DFT results

1. CaMgIr (Pnma): r²SCAN ρλ figure of merit along the worst transport axis 24.1 ×10⁻¹⁶ Ω m²
2. As45In15Se40 glass: r2SCAN+rVV10 (remark: a learned potential made the glass) c_v (harmonic, 500 K) 0.297 kJ/(kg K), c_v (harmonic, 600 K) 0.299 kJ/(kg K)
3. YNiZnSi2 (I-4m2): r²SCAN unscreened plasma frequency 4.26 eV, rms electron group velocity at E_F 7.08 ×10⁵ m/s, ρλ 19.6 ×10⁻¹⁶ Ω m², minimum unscreened plasma frequency 3.79 eV, largest intraband plasma frequency 4.47 eV, figure of merit ρλ along the optimal transport axis 18.8 ×10⁻¹⁶ Ω m²
4. Fe3Bi (P63/mmc): r²SCAN ΔH_f 0.27 eV atom⁻¹
5. Sc4BSe3(201) surface (Cmmm): r²SCAN E_vac − E_F 3.44 eV
6. CdSnSeTe (R3m), sheet, 3 layers: r2SCAN+D3(BJ) (remark: doubtful) E_vac − E_F 4.46 eV
7. P21/m MoTe2(001) on P-3m1 Ni2In3(01-11): r2SCAN+rVV10 W_sep 0.77 J/m^2, shortest distance across the interface 2.50 angstrom, contact potential difference (CPD) 0.30 eV
8. BaScCu2Si2 (P-3m1): PBEsol elastic stiffness coefficient c33 123.1 GPa, elastic stiffness coefficient c44 38.66 GPa, free-carrier plasma energy averaged over all directions 3.329 eV, intraband plasma frequency ω_p (E ∥ ab) 3.666 eV, intraband plasma frequency ω_p (E ∥ c) 2.525 eV, bulk resistivity × MFP, directional mean 21.88 10⁻¹⁶ Ω m²
9. Cs2N2Br (C2/m): r2SCAN+rVV10 effective hole mass parallel to a 1.1 m0, hole effective mass along b 1.9 m0, hole effective mass perpendicular to the ab plane 11 m0
10. orthorhombic iridium(VI) fluoride: r2SCAN+rVV10 hull distance 0.0 meV/atom, atomisation energy per atom 3.49 eV atom⁻¹, D_calc 5.50 g/cm3, ΔE_f with SOC -1.659 eV atom⁻¹; vs experiment: formation enthalpy = -0.859 eV/atom (orthorhombic); IrF6 (phase not stated): density = 4.82 g/cm³
11. Sc4GeSe2Te (P2/m): PBEsol V/N 21.1 Å3/atom
12. HgBe2S2Te (P3m1): r2SCAN-L (remark: doubtful: it includes the strain energy of another functional's geometry) ΔH_f -0.53 eV atom⁻¹
13. KHgSn (C2/m): r2SCAN+rVV10 ΔH_f -0.27 eV atom⁻¹
14. Mg2Ga2Sn (P4/mbm): r²SCAN reflectivity at 450 nm 83 %, reflectivity at 550 nm 88 %, reflectivity at 633 nm 90 %, reflectivity at 650 nm 90 %
15. CaNi2O3(O2) (Pmmn): r2SCAN+U 11 component of the elastic stiffness tensor in Voigt notation 259 GPa, 12 component of the elastic stiffness tensor in Voigt notation 62.5 GPa, 13 component of the elastic stiffness tensor in Voigt notation 81.3 GPa, 22 component of the elastic stiffness tensor in Voigt notation 179 GPa, 23 component of the elastic stiffness tensor in Voigt notation 42.7 GPa, 33 component of the elastic stiffness tensor in Voigt notation 133 GPa
16. beryllium diphosphide (BeP2) (P2_1/c), electron transport: HSE06 with spin–orbit coupling maximum PF/τ at room temperature 9.9 ×10¹⁰ W/(m K² s), maximum PF/τ at 600 K 26 ×10¹⁰ W/(m K² s), maximum PF/τ at 900 K 46 ×10¹⁰ W/(m K² s)